Calculated properties

crystal, space group, functional, cell volume V [Å³], number of formula units Z
Na2AgYF6, "P21/c, monoclinic", r²SCAN, 301.6, 2